Simulation summary

r2SCAN+U run on BaCr2Nb2O11 (C2) finished: electron density of states mass = 8.4 m_e, effective density of conduction states at 300 K = 6.1e+20 per cm³, distance to the next conduction band of its spin = 0.03 eV, hole mass = 12 m_e, hole density of states mass = 14 m_e, effective density of valence states at 300 K = 1.3e+21 per cm³
r2SCAN+rVV10 run on CH8N4O4S (P-1, no. 2) finished: electron density of states mass = 13 m_e, effective density of conduction states at 300 K = 1.2e+21 per cm³, distance to the next conduction band = 0.00 eV, hole mass = 14 m_e, hole density of states mass = 16 m_e, effective density of valence states at 300 K = 1.5e+21 per cm³
DFT (r2SCAN) run on Sn2Mg2K3Rb (Pm, no. 6) finished: electron density of states mass = 0.59 m_e, effective density of conduction states at 300 K = 1.1e+19 per cm³, distance to the next conduction band = 0.08 eV, hole mass = 1.1 m_e, hole density of states mass = 1.4 m_e, effective density of valence states at 300 K = 4.2e+19 per cm³
r2SCAN+rVV10 run on SbH3C2O4F6 (Cc, no. 9) finished: electron density of states mass = 12 m_e, effective density of conduction states at 300 K = 1.1e+21 per cm³, distance to the next conduction band = 0.00 eV, hole mass = 19 m_e, hole density of states mass = 12 m_e, effective density of valence states at 300 K = 1e+21 per cm³
r2SCAN+rVV10 run on C13H17N3OS (P-1) finished: electron density of states mass = 4.4 m_e, effective density of conduction states at 300 K = 2.3e+20 per cm³, distance to the next conduction band = 0.18 eV, hole mass = 4.6 m_e, hole density of states mass = 7.9 m_e, effective density of valence states at 300 K = 5.5e+20 per cm³
r2SCAN+rVV10 run on Sr3SiO (Imma, no. 74) finished: electron density of states mass = 0.31 m_e, effective density of conduction states at 300 K = 4.3e+18 per cm³, distance to the next conduction band = 0.00 eV, hole mass = 0.20 m_e, hole density of states mass = 0.24 m_e, effective density of valence states at 300 K = 3e+18 per cm³
r2SCAN+U+rVV10 run on WRb2Br4Cl2 (C2/m, no. 12) finished: electron density of states mass = 4.2 m_e, effective density of conduction states at 300 K = 2.2e+20 per cm³, distance to the next conduction band of its spin = 1.01 eV, hole mass = 2.7 m_e, hole density of states mass = 2.6 m_e, effective density of valence states at 300 K = 1e+20 per cm³
DFT (r2SCAN) run on LiPuF6 (R-3) finished: electron density of states mass = 46 m_e, effective density of conduction states at 300 K = 7.9e+21 per cm³, distance to the next conduction band of its spin = 0.67 eV, distance to the conduction bottom of the other spin = 0.33 eV, hole mass = 46 m_e, hole density of states mass = 27 m_e
DFT (r2SCAN) run on orthorhombic BiB3O6 finished: electron density of states mass = 2.5 m_e, effective density of conduction states at 300 K = 1e+20 per cm³, distance to the next conduction band = 0.00 eV, hole mass = 1.9 m_e, hole density of states mass = 5.3 m_e, effective density of valence states at 300 K = 3.1e+20 per cm³
r2SCAN+U run on MnSO4 (Pnma, no. 62) finished: electron density of states mass = 0.59 m_e, effective density of conduction states at 300 K = 1.1e+19 per cm³, distance to the next conduction band of its spin = 0.33 eV, hole mass = 3.8 m_e, hole density of states mass = 3.6 m_e, effective density of valence states at 300 K = 1.7e+20 per cm³
r2SCAN+rVV10 run on Cs2KLaCl6 (P21/c) finished: electron density of states mass = 33 m_e, effective density of conduction states at 300 K = 4.8e+21 per cm³, distance to the next conduction band = 0.00 eV, hole mass = 23 m_e, hole density of states mass = 18 m_e, effective density of valence states at 300 K = 1.9e+21 per cm³
r2SCAN+U run on CrFe2O4 (P41, no. 76) finished: electron density of states mass = 12 m_e, effective density of conduction states at 300 K = 1.1e+21 per cm³, distance to the next conduction band of its spin = 0.00 eV, distance to the conduction bottom of the other spin = 1.05 eV, hole mass = 32 m_e, hole density of states mass = 19 m_e
r2SCAN+rVV10 run on NpLa2Cs3Se6 (C2/m, no. 12) finished: electron density of states mass = 1.1 m_e, effective density of conduction states at 300 K = 3.1e+19 per cm³, distance to the next conduction band of its spin = 0.01 eV, hole mass = 11 m_e, hole density of states mass = 7.4 m_e, effective density of valence states at 300 K = 5.1e+20 per cm³
DFT (r2SCAN) run on monazite-type BiPO4 finished: electron density of states mass = 1.3 m_e, effective density of conduction states at 300 K = 3.7e+19 per cm³, distance to the next conduction band = 0.00 eV, hole mass = 2.5 m_e, hole density of states mass = 2.9 m_e, effective density of valence states at 300 K = 1.3e+20 per cm³
DFT (r2SCAN) run on GaZnFrF6 (Imma, no. 74) finished: electron density of states mass = 0.44 m_e, effective density of conduction states at 300 K = 7.4e+18 per cm³, distance to the next conduction band = 3.63 eV, hole mass = 2.2 m_e, hole density of states mass = 2.7 m_e, effective density of valence states at 300 K = 1.1e+20 per cm³
DFT (r2SCAN) run on ZnCrO4 (C2/m) finished: electron density of states mass = 5.2 m_e, effective density of conduction states at 300 K = 2.9e+20 per cm³, distance to the next conduction band = 0.11 eV, hole mass = 4.2 m_e, hole density of states mass = 5.9 m_e, effective density of valence states at 300 K = 3.6e+20 per cm³
DFT (r2SCAN) run on TlHgO5P (C2/c, no. 15) finished: electron density of states mass = 0.36 m_e, effective density of conduction states at 300 K = 5.5e+18 per cm³, distance to the next conduction band = 2.73 eV, hole mass = 1.5 m_e, hole density of states mass = 1.5 m_e, effective density of valence states at 300 K = 4.6e+19 per cm³
r2SCAN+rVV10 run on La2LiCsS4 (Cmcm, no. 63) finished: electron density of states mass = 0.88 m_e, effective density of conduction states at 300 K = 2.1e+19 per cm³, distance to the next conduction band = 0.00 eV, hole mass = 1.9 m_e, hole density of states mass = 3.4 m_e, effective density of valence states at 300 K = 1.6e+20 per cm³
DFT (r2SCAN) run on RhAlSe3 (Pnma, no. 62) finished: electron density of states mass = 1.8 m_e, effective density of conduction states at 300 K = 6e+19 per cm³, distance to the next conduction band = 0.00 eV, hole mass = 1.6 m_e, hole density of states mass = 2.3 m_e, effective density of valence states at 300 K = 8.5e+19 per cm³
r2SCAN+rVV10 run on C8H22Br2Si3 (C2/c, no. 15) finished: electron density of states mass = 3.6 m_e, effective density of conduction states at 300 K = 1.7e+20 per cm³, distance to the next conduction band = 0.13 eV, hole mass = 7.2 m_e, hole density of states mass = 8.9 m_e, effective density of valence states at 300 K = 6.7e+20 per cm³
DFT (r2SCAN) run on ZrRb2O3 (Cmcm, no. 63) finished: electron density of states mass = 0.47 m_e, effective density of conduction states at 300 K = 8.1e+18 per cm³, distance to the next conduction band = 0.91 eV, hole mass = 2.3 m_e, hole density of states mass = 3.6 m_e, effective density of valence states at 300 K = 1.7e+20 per cm³
r2SCAN+rVV10 run on YCsP2Se5S2 (C2, no. 5) finished: electron density of states mass = 0.59 m_e, effective density of conduction states at 300 K = 1.2e+19 per cm³, distance to the next conduction band = 0.72 eV, hole mass = 1.6 m_e, hole density of states mass = 1.6 m_e, effective density of valence states at 300 K = 5.3e+19 per cm³
DFT (r2SCAN) run on griceite (LiF) finished: electron density of states mass = 0.89 m_e, effective density of conduction states at 300 K = 2.1e+19 per cm³, hole mass = 3.5 m_e, hole density of states mass = 19 m_e, effective density of valence states at 300 K = 2.1e+21 per cm³, distance to the next valence band = 0.00 eV
r2SCAN+rVV10 run on C7H5N (C2/c, no. 15) finished: electron density of states mass = 5.4 m_e, effective density of conduction states at 300 K = 3.1e+20 per cm³, distance to the next conduction band = 0.26 eV, hole mass = 2.7 m_e, hole density of states mass = 4.0 m_e, effective density of valence states at 300 K = 2e+20 per cm³